Simulation summary

[r²SCAN] Cu2CdGeS4 (I-42m), (001) surface, ending in half a plane of Cu over 2 S: scalar surface stress ½ Tr f (positive if tensile) = -0.1 N/m
[r²SCAN] Ni₇PdSi₈ (No. 2), (010) surface, outermost layer Ni, subsurface Si and Ni: scalar surface stress ½ Tr f (positive if tensile) = 1.5 N/m
[r²SCAN] sodium indium tungstate (No. 13), (110) surface, outermost layer half a layer of O, subsurface half a layer of O, WO, In, half a layer of O and 2 O: scalar surface stress ½ Tr f (positive if tensile) = 0.4 N/m
[r²SCAN] beta-niobium monohydride, (111) surface, outermost layer H, subsurface 2 Nb: scalar surface stress ½ Tr f (positive if tensile) = 2.5 N/m
[r²SCAN] TiFe₆Al₆ (No. 71), (011) surface, outermost layer half a layer of Fe, subsurface 2 Al: scalar surface stress ½ Tr f (positive if tensile) = 1.4 N/m
[r²SCAN] La₅Ge₂C₂ (No. 55), (010) surface, outermost layer La, subsurface Ge: scalar surface stress ½ Tr f (positive if tensile) = 0.2 N/m
[r²SCAN+rVV10] Ti₂Te₃ (No. 148), (101̄0) surface, outermost layer Ti₂Te₃, subsurface Ti₂Te₃: scalar surface stress ½ Tr f (positive if tensile) = -0.1 N/m
[r²SCAN+rVV10] ordered CdTe₀.₅Se₀.₂₅S₀.₂₅ (No. 121), (102) surface, outermost layer Cd₄Te₂SeS, subsurface Cd₄Te₂SeS: scalar surface stress ½ Tr f (positive if tensile) = 0.3 N/m
[r²SCAN] Heusler ScPd₂In (No. 225), (111) surface, outermost layer half a layer of In, subsurface Pd: scalar surface stress ½ Tr f (positive if tensile) = 1.0 N/m
[r²SCAN] MnPdSb₄ (No. 10), (110) surface, outermost layer 2 Sb, subsurface MnPd: scalar surface stress ½ Tr f (positive if tensile) = -0.3 N/m
[r²SCAN] LaRhAsN (No. 129), (102) surface, outermost layer half a layer of N, subsurface Rh: scalar surface stress ½ Tr f (positive if tensile) = -0.5 N/m
[r²SCAN] Ca₂CuZn₂P₃ (No. 194), (112̄0) surface, outermost layer Ca₂CuZn₂P₃, subsurface Ca₂CuZn₂P₃: scalar surface stress ½ Tr f (positive if tensile) = 0.2 N/m
[r²SCAN+rVV10] RbPSe₆ (No. 29), (010) surface, outermost layer Se, subsurface Se and 2 Se: scalar surface stress ½ Tr f (positive if tensile) = -0.1 N/m
[r²SCAN+U] α-iron(II) sulfate, (110) surface, outermost layer half a layer of Fe, subsurface O: scalar surface stress ½ Tr f (positive if tensile) = -1.4 N/m
[r²SCAN] RbF·H₂O (No. 62), (011) surface, outermost layer H, subsurface O, H and Rb: scalar surface stress ½ Tr f (positive if tensile) = 0.2 N/m
[r²SCAN] Y₂Zn₃Ge (No. 69), (111) surface, outermost layer ZnGe, subsurface 2 Y: scalar surface stress ½ Tr f (positive if tensile) = 0.7 N/m
[r²SCAN] Zr5AlPb2 (I4/mcm), (101) surface, ending in Zr over Pb: scalar surface stress ½ Tr f (positive if tensile) = 1.1 N/m
[r²SCAN] YRh₄Si₂ (No. 62), (100) surface, outermost layer Rh, subsurface Y: scalar surface stress ½ Tr f (positive if tensile) = 3.0 N/m
[r²SCAN+rVV10] YAgTeS (No. 166), (101̄4) surface, outermost layer S, subsurface Ag: scalar surface stress ½ Tr f (positive if tensile) = 1.3 N/m
[r²SCAN] Pd8Ge (I4/mmm), (301) surface, ending in Pd8Ge over Pd8Ge: scalar surface stress ½ Tr f (positive if tensile) = 2.4 N/m
[r²SCAN] YbCuSi (No. 194), (101̄2) surface, outermost layer CuSi, subsurface 2 Yb: scalar surface stress ½ Tr f (positive if tensile) = 1.5 N/m
[r²SCAN] BaCa4Cu2N4 (P4/ncc), (001) surface, ending in 4 Ca over 4 N: scalar surface stress ½ Tr f (positive if tensile) = 1.8 N/m
[r²SCAN] Ca₃Cu₂O₄Cl₂ (No. 139), (001) surface, outermost layer Cl, subsurface Ca: scalar surface stress ½ Tr f (positive if tensile) = 0.9 N/m
[r²SCAN] SrMg5P4 (P-3m1), (10-12) surface, ending in Mg over Mg and P: scalar surface stress ½ Tr f (positive if tensile) = 0.7 N/m